Task: estimate the r2SCAN result for K₂CeCdO₄ [P2/m].
Answer: mean electron mass 29.00 electron masses

Task: estimate the r2SCAN result for BaCl2F8 [I-4].
Answer: mean electron mass 7.00 electron masses

Q: What does r2SCAN give for CsAg₂F₇ [C2/c]?
A: The mean electron mass is 7.60 electron masses.

Task: estimate the r²SCAN+rVV10 result for Zn(AsF₆)₂ [P1̄].
Answer: mean electron mass 0.77 electron masses